Nb2S (P4/nmm, no. 129), +3% uniaxial strain along [110]; rev-vdW-DF2; cell volume per atom: 17.3 Å³ per atom
KLi3Pa2S6 (C2/m); r²SCAN; hull distance: 77 meV atom⁻¹; cohesive energy of the solid: 4.69 eV per atom; calculated density: 4.05 g cm⁻³; ΔE_f with SOC: -1.670 eV per atom
tantalum mononitride(10-10) (P63/mmc, no. 194); r²SCAN; E_vac − E_F: 3.30 eV; vs experiment: TaN (phase not stated): work function 4.3 eV (film, approximate, gate metal)
Sr3In2As4 (C2/m); GGA-PBEsol; Hill-averaged shear modulus G_H: 16.17 GPa; VRH Young's modulus: 39.47 GPa; Poisson's ratio (Hill): 0.220; longitudinal sound velocity v_l (polycrystalline): 3.011 km s⁻¹; v_t (polycrystal): 1.803 km s⁻¹; θ_D^el: 192.5 K